DFT results

* Ir$_{3}$Si$_{7}$ (space group Im$\bar{3}$m), neutral Si vacancy (next to 3 Ir and 1 Si), 40-atom supercell: HSE theoretical largest E$_{g}$ near the Fermi energy 0.581 eV, theoretical HOMO-LUMO gap 0.000 eV
* AgBi$_{2}$TeO$_{8}$ (space group C2/m): r²SCAN L* 48, color coordinate a* -1, yellowness (b*) 4, chroma (C*$_{ab}$) 4
* Ca$_{3}$S$_{2}$F$_{4}$ (space group Pmc2$_{1}$): r²SCAN mean atomic volume 16.4 Å³ per atom
* Nd$_{3}$IrO$_{7}$ (space group Pm): HSE (remark: 4f levels left out) theoretical direct gap E$_{g}$^dir 1.45 eV
* Ag$_{2}$InGaPo$_{4}$ (space group I$\bar{4}$): HSE06+D3 theoretical energy band gap 0.00 eV
* Hf$_{11}$Ga$_{10}$ (space group I4/mmm): r²SCAN real permittivity ε′ at 633 nm 2.7, imaginary part of the dielectric constant at a wavelength of 633 nm 23
* zinc-blende SiGe, defect pair of F at an interstitial site and O at an interstitial site, ordered alloy structure: r²SCAN metastable (+/0) thermodynamic transition level above the valence band edge 0.37 eV, metastable (0/-) thermodynamic transition level above the valence band edge 0.03 eV
* LaMgRhSn$_{2}$ (space group P4/nmm): r²SCAN L* 77, color coordinate a* 2, yellowness (b*) 6, chroma (C*$_{ab}$) 6
* SrNb$_{6}$O$_{16}$(010) slab (space group Amm2): r²SCAN surface formation energy 1.15 J m-2
* rock-salt TiC (space group Fm-3m), (110) surface, ending in TiC over TiC: r²SCAN isotropic surface stress f (tensile positive) 1.0 N/m
* HfSn$_{4}$S$_{8}$Se$_{2}$ (space group C2/m): PET-OMat-S+D3(BJ) (machine-learned potential) (remark: without LO-TO splitting) highest-frequency Γ mode without LO–TO splitting 325 cm-1
* Hf$_{2}$TiTe$_{4}$ (space group C2/m): r2SCAN+rVV10 absolute value of eQV_zz/h at the titanium nucleus 19.4 MHz, highest Ti NQR frequency 4.17 MHz
* hexagonal diamond Si (space group P63/mmc), +3% biaxial strain in the (10-10) plane: GGA-PBEsol theoretical energy band gap 0.00 eV; vs lab value: unstrained Si (4H, P63/mmc): optical gap = 1.2 eV (single crystal)
* ZnInGaO$_{4}$ (space group Cmcm), Mn substitutional on Zn, at the allowed chemical potentials that minimize its formation energy: r2SCAN with HSE06 band edges E$_{f}$(q = +3, E$_{F}$ = E$_{VBM}$) -2.33 eV, E$_{f}$(q = +2, E$_{F}$ = E$_{VBM}$) -2.24 eV
* LiAl$_{2}$NbO$_{6}$ (space group R3): GGA-PBEsol lowest zone-center optical phonon frequency (negative if imaginary) 227.7 cm-1, direction-averaged optical dielectric constant 4.207, static refractive index n(0) averaged over directions 2.051, birefringence (n$_{e}$ − n$_{o}$) -0.100
* Y$_{2}$MgZrO$_{6}$ (space group P2$_{1}$/c): r²SCAN C46 6.7 GPa
* NbNiSi$_{3}$ (space group Cmmm), +1.6% [001] uniaxial strain: GGA-PBEsol mean atomic volume 14.2 Å³ per atom
* Sc$_{8}$RuZn$_{2}$ (space group C2/m): r²SCAN C44 50.5 GPa, C55 14.7 GPa, C66 50.3 GPa, C15 0.4 GPa, C25 1.8 GPa, C35 -1.6 GPa
* Zn$_{3}$Se$_{2}$Te(100) slab (space group I$\bar{4}$m2), 4.1 Å thin film: HSE VBM depth below vacuum 5.97 eV
* YPdSn (space group P-62m): r²SCAN mean atomic volume 21.7 Å³ per atom
* Zr$_{2}$IrGe$_{2}$ (space group C2/m): r²SCAN electronic density of states N(E$_{F}$) with SO coupling 0.50 per eV per atom
* SrAs2O6 (space group P-31m), interstitial As: r2SCAN with HSE06 band edges zero-phonon line (ZPL) for hole capture at q = +2 3.09 eV, relaxation energy for hole capture in charge state +2 1.84 eV, average phonon energy for hole capture in charge state +2 43 meV, lower bound to the Huang-Rhys S factor for hole capture at a centre in charge state +2 42.5, classical barrier for nonradiative hole capture in charge state +2 0.22 eV, luminescence band maximum for radiative capture of a hole by the defect with charge +2 1.26 eV
* CH4O2N2 (space group P212121): r2SCAN+rVV10 shifted to the HSE06 gap RI (long-wavelength limit) 1.61, ion-clamped dielectric constant 2.59, real part of the complex refractive index at 589 nm 1.62, optical anisotropy Δn in the long-wavelength limit 0.068, 589 nm birefringence 0.072, Abbe value 61
* NiPd$_{2}$Te$_{2}$ (space group Ibam): r²SCAN ⟨q$_{Bader}$⟩(Ni) 0.03 e, ⟨q$_{Bader}$⟩(Pd) -0.12 e, ⟨q$_{Bader}$⟩(Te) 0.10 e